{"compound": "orthorhombic Sr-Pd-In compound SrPdIn4", "space_group": "Cmcm", "method": "r²SCAN", "unit cell volume [Å³]": 592.3, "number of atoms in the cell": 24}
{"compound": "monoclinic zirconium titanium chromium nitride (ZrTiCr2N4)", "space_group": "P2/m", "method": "MACE-MPA-0 (machine-learned potential)", "cell volume V (8 atoms) [Å³]": 77.53}
{"compound": "alpha-Sn", "space_group": "Fd-3m", "method": "PBEsol", "cell volume [Å³]": 277.5, "number of atoms in the cell": 8}
{"compound": "TaNbMoCo9", "space_group": "R3m", "method": "SevenNet-l3i5 (machine-learned potential)", "volume of the conventional unit cell (hexagonal axes) [Å³]": 429.0, "number of atoms in the cell": 36}
{"compound": "orthorhombic Mo-Pd-Ir compound Mo2Pd5Ir", "space_group": "Amm2", "method": "HSE06", "unit cell volume [Å³]": 233.6, "number of formula units Z": 2}
{"compound": "Mg2Cd4ZnS7", "space_group": "R-3m", "method": "PBE", "volume of the unit cell (hexagonal axes, Z = 3) [Å³]": 812.3, "volume per atom [Å³]": 19.34}
{"compound": "α-MgLiP", "method": "r²SCAN", "unit cell volume (12 atoms) [Å³]": 216.1}
{"compound": "trigonal Cd2HgS2Se", "space_group": "P3m1", "method": "PBEsol", "volume of the unit cell (Z = 1) [Å³]": 156.2, "volume per atom [Å³]": 26.03}
{"compound": "KCaBiF6", "space_group": "Cmcm", "method": "r²SCAN", "unit cell volume [Å³]": 547.9, "number of atoms in the cell": 36, "volume per atom [Å³]": 15.22}
{"compound": "tetragonal La-Cu-Ga compound LaCuGa6", "space_group": "P4/mmm", "method": "SevenNet-l3i5 (machine-learned potential)", "conventional cell volume (Z = 1) [Å³]": 152.9}
{"compound": "trigonal barium magnesium copper arsenide (Ba3Mg2Cu2As4)", "space_group": "P-3m1", "method": "PBE0", "cell volume V (Z = 1) [Å³]": 285.0}
{"compound": "3R-calcium disilicide", "method": "PET-OMat-S (machine-learned potential)", "unit cell volume (hexagonal axes, 9 atoms) [Å³]": 203.7}
{"compound": "rhombohedral YCaB2O6", "space_group": "R-3", "method": "rMS-RPBEl", "unit cell volume (hexagonal axes) [Å³]": 387.3, "number of formula units Z": 3, "volume per atom [Å³]": 12.91}
{"compound": "orthorhombic ordered Ge0.375Si0.625", "space_group": "Pmm2", "method": "GFN1-xTB (tight binding)", "cell volume V [Å³]": 182.5, "number of atoms in the cell": 8, "volume per atom [Å³]": 22.81}
{"compound": "monoclinic CmAs23Te12Se24", "space_group": "Cm", "method": "r2SCAN+rVV10", "volume of the unit cell (120 atoms) [Å³]": 3169}
{"compound": "Li3CoMnO5", "space_group": "C2/m", "method": "r²SCAN", "unit cell volume [Å³]": 322.8, "number of atoms in the cell": 40}